Calculated properties

According to HISS, SrPt3In2 (space group P6/mmm) (fixed SrPt3Al2 cell) has a lowest optical phonon at the zone centre (negative if imaginary) of 16.90 cm⁻¹.
According to r2SCAN+rVV10, amorphous Te0.5714Sb0.2857Ge0.1429 (remark: a learned potential made the glass) has a density of 5.80 g/cm³.